| Crystal | Space group | Theory | Result | measured |
|---|---|---|---|---|
| K3Pt3Sb2 | R-3m | r²SCAN+rVV10 | ρ 7.64 g/cm3; energy above the convex hull of competing phases 57 meV/atom; cohesive energy 3.78 eV/atom; density of states at the Fermi level 0.40 per eV per atom | - |
| tetragonal Tl2PdH4 | I4/mmm, tetragonal | r²SCAN+rVV10 | ρ 8.24 g/cm3; energy above the convex hull of competing phases 253 meV/atom; cohesive energy 2.47 eV/atom; density of states at the Fermi level 0.22 per eV per atom | - |
| cubic MoTi | Pm-3m, cubic | r2SCAN meta-GGA | ρ 7.62 g/cm3; energy above the convex hull of competing phases 86 meV/atom; cohesive energy 5.16 eV/atom; density of states at the Fermi level 1.81 per eV per atom | - |
| rhombohedral Na8OF3 | R-3m, rhombohedral | r²SCAN+rVV10 | ρ 1.80 g/cm3; energy above the convex hull of competing phases 90 meV/atom; cohesive energy 2.96 eV/atom; density of states at the Fermi level 0.15 per eV per atom | - |
| rhombohedral ZnOs | R-3m, rhombohedral | r2SCAN meta-GGA | ρ 15.15 g/cm3; cohesive energy 4.73 eV/atom; density of states at the Fermi level 0.54 per eV per atom | - |
| tetragonal AlPS4 (aluminum thiophosphate) | P-42c, tetragonal | r2SCAN meta-GGA | ρ 2.01 g/cm3; energy above the convex hull of competing phases -28 meV/atom; cohesive energy 3.83 eV/atom | - |
| monoclinic MoLiF4 | P2/c, monoclinic | r2SCAN meta-GGA | ρ 4.60 g/cm3; cohesive energy 4.57 eV/atom | - |
| orthorhombic FeHfP | Pnma, orthorhombic | r2SCAN meta-GGA | ρ 10.45 g/cm3; cohesive energy 5.76 eV/atom; density of states at the Fermi level 0.389 per eV per atom | - |
| hexagonal PbBr2 (lead bromide) | P6_3/m, hexagonal | r2SCAN meta-GGA | ρ 6.15 g/cm3; cohesive energy 2.89 eV/atom | PbBr2 (Pnma): density = 6.66 g/cm³ (298 K), cohesive energy = 166.3 kcal/mol |
| Ti2GaN | P63/mmc | r2SCAN meta-GGA | ρ 5.78 g/cm3; energy above the convex hull of competing phases -48 meV/atom; cohesive energy 5.57 eV/atom; density of states at the Fermi level 0.41 per eV per atom | density = 5.75 g/cm³ (theoretical density from lattice parameters) |
| WHfC2 | P-6m2 | DFT (PBEsol) | ρ 14.12 g/cm3; mean NN distance 2.227 Å; cell length a 3.022 Å; cell parameter along the c axis 5.743 Å; average distance from the Hf site to its 6 nearest neighbors 2.330 Å | - |
| monoclinic Co2As2O7 (cobalt pyroarsenate) | C2/m, monoclinic | r²SCAN+U | ρ 5.55 g/cm3 | - |
| tetragonal CuMn | P4/mmm, tetragonal | r2SCAN meta-GGA | ρ 7.60 g/cm3; cohesive energy 3.62 eV/atom; density of states at the Fermi level 0.361 per eV per atom | - |
| cubic TlBa | Pm-3m, cubic | r2SCAN meta-GGA | ρ 7.17 g/cm3; energy above the convex hull of competing phases -42 meV/atom; cohesive energy 2.59 eV/atom | - |
| CaAu6Ge2 | P4/mmm | r2SCAN meta-GGA | ρ 13.15 g/cm3; energy above the convex hull of competing phases 46 meV/atom; cohesive energy 3.63 eV/atom; density of states at the Fermi level 0.29 per eV per atom | - |
| orthorhombic SnZr5Sb3 | Cmcm, orthorhombic | r2SCAN meta-GGA | ρ 7.79 g/cm3; energy above the convex hull of competing phases 5 meV/atom; cohesive energy 5.13 eV/atom; density of states at the Fermi level 0.60 per eV per atom | - |
| As2TeSe2 | C2 | rev-vdW-DF2 | ρ 5.32 g/cm3; energy above the convex hull of competing phases 39 meV/atom | - |
| trigonal WAlGdO6 | P-31c, trigonal | r²SCAN+U | ρ 7.12 g/cm3; energy above the convex hull of competing phases 26 meV/atom | - |
| Ca2TiReO6 | P21/c | r²SCAN+U | ρ 5.94 g/cm3 | - |
| rhombohedral MoWTa3C4 | R3m, rhombohedral | DFT (PBE) | ρ 13.78 g/cm3; energy above the convex hull of competing phases 35 meV/atom; cohesive energy 8.25 eV/atom; density of states at the Fermi level 0.25 per eV per atom | - |
| NdPt2Pb | P63/mmc | r2SCAN meta-GGA | ρ 13.94 g/cm3; energy above the convex hull of competing phases 54 meV/atom; density of states at the Fermi level 0.49 per eV per atom | - |
| tetragonal Eu4H3Cl5 | P-42m, tetragonal | DFT (PBE) | ρ 5.17 g/cm3; energy above the convex hull of competing phases 64 meV/atom; cohesive energy 3.50 eV/atom | - |
| LaCo3Ni2 | Cmmm | r2SCAN meta-GGA | ρ 8.30 g/cm3; energy above the convex hull of competing phases 89 meV/atom; cohesive energy 4.62 eV/atom; density of states at the Fermi level 0.84 per eV per atom | - |
| LaIrSb | Pnma | r2SCAN meta-GGA | ρ 10.73 g/cm3; energy above the convex hull of competing phases 42 meV/atom; cohesive energy 5.52 eV/atom; density of states at the Fermi level 0.57 per eV per atom | - |